Calculated properties

1. Lu6Mg3O2N2Se6F2 [P-1, triclinic]: r2SCAN+rVV10 magnetic moment per formula unit 0.00 μB
2. InAs3O9 [Cc, monoclinic]: r2SCAN meta-GGA magnetic moment per formula unit 0.00 μB
3. XA-type Fe2CoSi: HSE06 hybrid DFT magnetic moment per formula unit 5.94 μB
4. Cs2Ag2ZnP2 [C2/m]: HSE06 hybrid DFT magnetic moment per formula unit 0.00 μB